Simulation summary

Formula, Symmetry, Method, Result
Cu5Na8O10, Cm, r2SCAN meta-GGA, unit cell volume (Z = 2) 599.4 Å³; volume per atom 13.03 Å³
MoTiTe4, P-3m1, rev-vdW-DF2, unit cell volume (Z = 2) 313.4 Å³
NbHfN2, P4/mmm, PET-MAD-S 1.6 (machine-learned potential), unit cell volume (Z = 1) 44.88 Å³; volume per atom 11.22 Å³
Ti4Fe4La8SiAs3N12, Pm, r2SCAN meta-GGA, unit cell volume 512.0 Å³; number of atoms in the cell 32
BiPd6Ti, P4/mmm, PET-MAD-S 1.6 (machine-learned potential), cell volume V 129.1 Å³; number of atoms in the cell 8
WSSe, P3m1, GFN1-xTB (tight binding), conventional cell volume (12 atoms) 211.7 Å³
Bi4Sc5Se, C2/m, r2SCAN meta-GGA, unit cell volume (20 atoms) 514.8 Å³
CuPdLa2Ge2, P-6m2, PET-OMat-S (machine-learned potential), unit cell volume 136.5 Å³; number of atoms in the cell 6
SnMo3Nb3Ge, R3, PET-OMAD-S (machine-learned potential), "volume of the conventional unit cell (hexagonal axes, Z = 3) 394.5 Å³"
NbMg2N3, I4/m, r2SCAN meta-GGA, cell volume (48 atoms) 756.0 Å³; volume per atom 15.75 Å³
BiGaS4, Cmmm, r2SCAN meta-GGA, cell volume 276.7 Å³; number of atoms in the cell 12
AgCu5O2, Cm, MACE-MPA-0 (machine-learned potential), conventional cell volume (16 atoms) 198.4 Å³; volume per atom 12.40 Å³
Mo13PdS26, R3, HSE06+D3, unit cell volume (hexagonal axes) 2030 Å³; number of formula units Z 3
NaSn2As2, R-3m, r2SCAN+rVV10, unit cell volume (hexagonal axes) 381.8 Å³; number of formula units Z 3
NbW5, C2/m, DFT (PBEsol), cell volume V 191.2 Å³; number of atoms in the cell 12
KAsTeO6, P312, r2SCAN meta-GGA, unit cell volume 131.8 Å³; number of formula units Z 1